Within HSE06, NiZn13 (C2/m) is found to have a cell volume of 405.8 Å³ and a number of atoms in the cell of 28.